Calculated properties

Formula	Symmetry	System	Functional	Remark	Formation energy with Fermi level in mid gap [eV]
TiHf₂S₆	C2/m	N on the S site, 4i, frac. coords. 0.03 0 0.29, growth conditions minimizing the defect's E_form	r2SCAN+rVV10 with HSE06 band edges	-	1.15
Sc₆TeO₁₂	R3̄	Mg on the Sc site, growth conditions giving the lowest defect formation energy	r2SCAN with HSE06 band edges	further charges may be stable	0.25
CsOH·2H2O	Pca21	interstitial Li, in the growth that favours it most	r2SCAN with HSE06 band edges	further charges may be stable	0.93
K2LiAlP2	Ibam	interstitial H, in the growth that favours it most	r2SCAN with HSE06 band edges	-	1.61
Cu₄Bi₄S₉	Pnma	Br on the S site, 4c site (0.03, 0.25, 0.88), most favorable growth conditions for this defect	r2SCAN with HSE06 band edges	further charges may be stable	0.51
cinnabar-type HgTe	-	Ag on the Hg site, growth conditions giving the lowest defect formation energy	r2SCAN+rVV10 with HSE06 band edges	-	0.04
PtO₂	P6₃mc	C on the O site, Wyckoff position 2b (1/3, 2/3, 0.39), in equilibrium with the host's decomposition products	r2SCAN+rVV10 with HSE06 band edges	further charges may be stable	5.83
Bi₃LaTe₆	P2₁/m	Bi vacancy, crystallographic site 2e at (0.6, 0.25, 0.15), synthesis conditions most favoring the defect	r2SCAN+rVV10 with HSE06 band edges	-	0.87
Sn₂O₃	R3̄	C on the O site, growth conditions giving the lowest defect formation energy	r2SCAN+rVV10 with HSE06 band edges	-	3.76
α-SnSe	Pnma	Se vacancy, growth conditions giving the lowest defect formation energy	r2SCAN+rVV10 with HSE06 band edges	further charges may be stable	1.41
Cu₂GeS₃	Imm2	S self-interstitial, growth conditions giving the lowest defect formation energy	r2SCAN with HSE06 band edges	further charges may be stable	2.34
monoclinic NaSbS2	C2/c	Na on Sb's site, in the growth that favours it most	r2SCAN with HSE06 band edges	further charges may be stable	-0.61
wollastonite (CaSiO₃)	P1̄	Si vacancy, 2i, frac. coords. 0.23 0.55 0.32, growth conditions minimizing the defect's E_form	r2SCAN with HSE06 band edges	further charges may be stable	4.88
SnBa₃P₃	P2₁/c	interstitial H atom, growth conditions giving the lowest defect formation energy	r2SCAN+rVV10 with HSE06 band edges	-	0.96
Zn₂CaAs₂	P3̄m1	Co on the Zn site, growth conditions giving the lowest defect formation energy	r2SCAN with HSE06 band edges	-	0.24
MgIn2S4	Fd-3m	interstitial H, in the growth that favours it most	r2SCAN with HSE06 band edges	-	1.09
B3 MgS	-	Al on the Mg site, growth conditions giving the lowest defect formation energy	r2SCAN with HSE06 band edges	further charges may be stable	-0.52
Zn₃Mg₂SeS₄	I4̄m2	N on the S site, Wyckoff 4f, x = 0, y = 0.5, z = 0.64, most favourable chemical potentials for this defect	r2SCAN with HSE06 band edges	-	1.68
α-As₂Te₃	-	Mg on the As site, 4i, frac. coords. 0.29 0 0.86, growth conditions minimizing the defect's E_form	r2SCAN+rVV10 with HSE06 band edges	-	0.39
Cd₂Cu₂Ba₂S₅	C2/m	K on the Ba site, growth conditions giving the lowest defect formation energy	r2SCAN with HSE06 band edges	further charges may be stable	-0.05
In₂CuPS₂	I4̄m2	Ni on the Cu site, growth conditions giving the lowest defect formation energy	r2SCAN with HSE06 band edges	-	0.63
BiSiSe₃	R3̄	S on the Se site, growth conditions giving the lowest defect formation energy	r2SCAN+rVV10 with HSE06 band edges	further charges may be stable	0.19
CdI2-type NiO₂	-	C on the O site, chemical potential limit: equilibrium with host decomposition phases	r2SCAN+rVV10 with HSE06 band edges	further charges may be stable	9.75
WSeS	P3̄m1	Se vacancy, Wyckoff 2d, x = 1/3, y = 2/3, z = 0.44, chemical potentials most favourable to this defect	r2SCAN+rVV10 with HSE06 band edges	-	1.83